Simulation summary

Within r2SCAN, rhombohedral scandium titanium carbide Sc₃Ti₂C₅ in #166 is found to have a magnetic moment of 0.00 μB/formula unit.